DFT results

compound	symmetry	theory	remark	result
VSn	P213	PBEsol	-	unit cell volume 138.6 Å³; number of formula units Z 4
LiFeTi2O6	R3	rigid-ion Morse (force field)	not the ground state	volume of the unit cell (hexagonal axes) 302.2 Å³; number of formula units Z 3
Ti9C2O4	P-3c1	r2SCAN	-	volume of the unit cell (30 atoms) 340.5 Å³
FeCrSiGe	P21	MACE-MPA-0 (machine-learned potential)	-	unit-cell volume 99.62 Å³; number of formula units Z 2; volume per atom 12.45 Å³